Calculated properties

Hg2Ga2I7 (P1)
functional: r²SCAN+rVV10
barycentre of the filled part of the I 5p band referenced to the Fermi energy: -2.66 eV

InRh5S8 (F-43m)
functional: r2SCAN
barycentre of the filled part of the S 3p band referenced to the Fermi energy: -4.30 eV

BaLa4Se5 (C2/m)
functional: r²SCAN+rVV10
barycentre of the filled part of the Se 4p band referenced to the Fermi energy: -4.28 eV

Y5SbS4 (Immm)
functional: r2SCAN
barycentre of the filled part of the S 3p band referenced to the Fermi energy: -5.45 eV

Ag2GaS3 (Imm2)
functional: r2SCAN
barycentre of the filled part of the S 3p band referenced to the Fermi energy: -2.94 eV

AuGaTe4 (C2/m)
functional: r²SCAN+rVV10
barycentre of the filled part of the Te 5s band referenced to the Fermi energy: -11.42 eV
per-atom electron population of the occupied Te(5p) states: 4.1
barycentre of the filled part of the Te 5p band referenced to the Fermi energy: -3.20 eV

La2Au2As3 (C2/m)
functional: r2SCAN
barycentre of the filled part of the As 4s band referenced to the Fermi energy: -11.18 eV
per-atom electron population of the occupied As(4p) states: 3.7
barycentre of the filled part of the As 4p band referenced to the Fermi energy: -3.17 eV

RbCeCu2P2 (P-3m1)
functional: r2SCAN
barycentre of the filled part of the Cu 3d band referenced to the Fermi energy: -3.26 eV
per-atom electron population of the occupied P(3p) states: 4.2
barycentre of the filled part of the P 3p band referenced to the Fermi energy: -3.01 eV

Y8CP3Te4 (R-3m)
functional: r²SCAN+rVV10
barycentre of the filled part of the Te 5s band referenced to the Fermi energy: -12.15 eV
per-atom electron population of the occupied Te(5p) states: 4.6
barycentre of the filled part of the Te 5p band referenced to the Fermi energy: -3.74 eV

Ca2InBi4 (I4/mmm)
functional: r²SCAN+rVV10
barycentre of the filled part of the Bi 6p band referenced to the Fermi energy: -2.43 eV

BiCuSnS4 (Imma)
functional: r2SCAN
barycentre of the filled part of the Sn 5s band referenced to the Fermi energy: -8.31 eV
per-atom electron population of the occupied Sn(5p) states: 1.9
per-atom electron population of the occupied S(3p) states: 4.7
barycentre of the filled part of the S 3p band referenced to the Fermi energy: -3.21 eV

ScZrAs2 (I41/amd)
functional: r2SCAN
barycentre of the filled part of the As 4p band referenced to the Fermi energy: -3.61 eV

Ni3SnSe4 (C2)
functional: r2SCAN
barycentre of the filled part of the Se 4p band referenced to the Fermi energy: -4.29 eV

Pu2SbTe (P4/mmm)
functional: r²SCAN+rVV10
barycentre of the filled part of the Sb 5p band referenced to the Fermi energy: -2.05 eV
per-atom electron population of the occupied Te(5s) states: 1.5
barycentre of the filled part of the Te 5s band referenced to the Fermi energy: -11.84 eV
per-atom electron population of the occupied Te(5p) states: 4.2
barycentre of the filled part of the Te 5p band referenced to the Fermi energy: -3.56 eV

Ca5In2Bi6 (Pbam)
functional: r²SCAN+rVV10
barycentre of the filled part of the Bi 6p band referenced to the Fermi energy: -2.04 eV

Sn4TeSe4 (I4/m)
functional: r²SCAN+rVV10
barycentre of the filled part of the Te 5p band referenced to the Fermi energy: -2.19 eV
per-atom electron population of the occupied Se(4p) states: 4.4
barycentre of the filled part of the Se 4p band referenced to the Fermi energy: -3.15 eV

Y8P3SeS4 (R-3m)
functional: r2SCAN
barycentre of the filled part of the S 3p band referenced to the Fermi energy: -5.27 eV